DFT results

Task: estimate the PBE result for HfTiGe2Si2 [C2].
Answer: unit cell volume 194.5 Å³ and number of atoms in the cell 12

Task: estimate the PBEsol result for NaCdI3 [R-3].
Answer: volume of the conventional unit cell (hexagonal axes) 1069 Å³ and number of atoms in the cell 30

Q: What does PBEsol give for Cu2AlSi (copper aluminum silicide) [#225]?
A: The volume of the conventional unit cell (16 atoms) is 207.9 Å³.

Q: What does r2SCAN give for BaLaTi2O6 (barium lanthanum titanium oxide) [#123]?
A: The volume of the unit cell (10 atoms) is 124.6 Å³ and the volume per atom is 12.46 Å³.

Task: estimate the r2SCAN result for YCdAl intermetallic [#194].
Answer: cell volume 137.1 Å³ and number of formula units Z 2

Task: estimate the LDA result for Ga2PAs [P3m1].
Answer: unit cell volume 249.0 Å³ and number of formula units Z 3

Q: What does PBEsol give for Zr3Ga5 [Pmmm]?
A: The volume of the unit cell is 140.7 Å³ and the number of atoms in the cell is 8.

Q: What does PBE give for Pt4Zn3Si3 [P2/m]?
A: The volume of the unit cell is 160.1 Å³ and the number of formula units Z is 1.

Q: What does PBEsol give for PbHgF3 (lead mercury fluoride) [#161]?
A: The cell volume V (hexagonal axes, Z = 6) is 514.7 Å³.

Q: What does WC give for AlSc2Zr intermetallic [#123]?
A: The unit cell volume is 83.83 Å³ and the number of atoms in the cell is 4.

Q: What does r2SCAN give for Sr3Al2Si3 (strontium aluminum silicide) [#189]?
A: The unit-cell volume (Z = 1) is 218.1 Å³.

Task: estimate the PET-MAD-S 1.6 (machine-learned potential) result for RbSrInP2 [P-4m2].
Answer: volume of the unit cell (Z = 1) 186.9 Å³ and volume per atom 37.38 Å³

Task: estimate the BEEF-vdW result for Zn4Te3Se [Amm2].
Answer: cell volume V 482.8 Å³ and number of formula units Z 2

Task: estimate the LDA result for Cd3Sc3Bi3SeS2 [Cm].
Answer: unit cell volume (Z = 2) 720.2 Å³

Q: What does r2SCAN give for LuFe6Co4Si2 (lutetium iron cobalt silicide) [#71]?
A: The cell volume is 325.3 Å³ and the number of atoms in the cell is 26.

Q: What does PET-OMat-S (machine-learned potential) give for sinoite (Si2N2O)?
A: The cell volume is 243.2 Å³ and the number of formula units Z is 4.